{"formula": "Y₃Au₈Al₃ intermetallic", "sg": "C2/m, #12", "xc": "DFT (r2SCAN)", "lightness in the CIE L*a*b* color space": 82, "a* value": 1, "CIE 1976 b* coordinate": 7, "chroma C*": 7}
{"formula": "C₁₄H₁₅N₅O₄", "sg": "P-1, #2", "xc": "r²SCAN+rVV10", "⟨q_Bader⟩(C) [e]": 0.41, "⟨q_Bader⟩(H) [e]": 0.11, "⟨q_Bader⟩(O) [e]": -0.86, "⟨q_Bader⟩(N) [e]": -0.79}
{"formula": "LaSF", "sg": "P4/nmm", "case": "at 300 K", "xc": "DFT (r2SCAN)", "wavenumber below which vibrational modes carry 50% of the heat current [cm⁻¹]": 67, "wavenumber below which vibrational modes carry 90% of the heat current [cm⁻¹]": 174}
{"formula": "WSe₂(0001) on BaAgSb(0001)", "xc": "r²SCAN+rVV10", "ideal work of separation [J/m²]": 0.467, "shortest nearest-neighbour distance across the interface [Å]": 3.27, "interface dipole potential step ΔV [eV]": 2.56}
{"formula": "diamond cubic Si", "sg": "Fd-3m", "case": "Zn on Si's site next to Zn on Si's site", "xc": "hybrid DFT (HSE06)", "remark": "shallow levels aren't counted", "highest thermodynamically stable charge state [e]": 1, "lowest stable charge state q_min [e]": -2}
{"formula": "sodium thallium indium oxide Na₄TlIn₃O₈", "sg": "R-3m, #166", "case": "at 300 K", "xc": "DFT (r2SCAN)", "lattice thermal conductivity along the a axis within a single 100 nm grain [W/(m·K)]": 4.9, "lattice thermal conductivity along the b axis within a single 100 nm grain [W/(m·K)]": 4.9, "κL along c in a single 100 nm grain [W/(m·K)]": 2.2}
{"formula": "Ga₃O₁₄Si₂TaZn₃", "sg": "P321, #150", "case": "on the lattice of Zn3Al3Si2TaO14", "xc": "DFT (PBEsol)", "CBM effective mass [m0]": 0.34}
{"formula": "tolovkite (IrSSb)", "xc": "r²SCAN shifted to the HSE06 gap", "direct-transition absorption coefficient α(589 nm) [per μm]": 0.00, "theoretical maximum power conversion efficiency of a 0.5 μm thick solar cell from direct absorption [%]": 14.7}
{"formula": "LaGdO2I2", "sg": "P4mm", "xc": "r²SCAN+rVV10", "hole eff. mass (ab plane) [m0]": 0.71, "effective mass of holes in the c direction [m0]": 2.0}
{"formula": "AgNa₂O₄Si", "sg": "C2/c, #15", "xc": "hybrid DFT (HSE06)", "computed direct band gap [eV]": 2.00}
{"formula": "cubic Y2O3", "sg": "Ia-3", "case": "N on O's site next to Si on Y's site", "xc": "hybrid DFT (HSE06)", "metastable (0/−) level relative to the valence band maximum [eV]": 5.13, "metastable (0/−) level's depth below the conduction band minimum [eV]": 0.53, "metastable (−/2−) level relative to the valence band maximum [eV]": 4.61, "metastable (−/2−) level's depth below the conduction band minimum [eV]": 1.05}
{"formula": "cesium potassium thallium chloride CsKTl₂Cl₈", "sg": "I-4, #82", "xc": "r²SCAN+rVV10", "distance to the convex hull [meV/atom]": 32, "energy of cohesion [eV per atom]": 2.83, "mass density [g/cm^3]": 3.70, "formation energy with SOC [eV per atom]": -1.415}